Computed values

NbCr (Pm$\bar{3}$m), (110) slab, film thickness 4.3 Å by HSE (remark: doubtful: it includes the strain energy of another functional's geometry) -> specific surface energy 1.66 J/m²
V$_2$Al$_5$Ge$_5$ (Cmcm), (001) slab, terminated by Al over Ge by r²SCAN -> specific surface energy 1.09 J/m²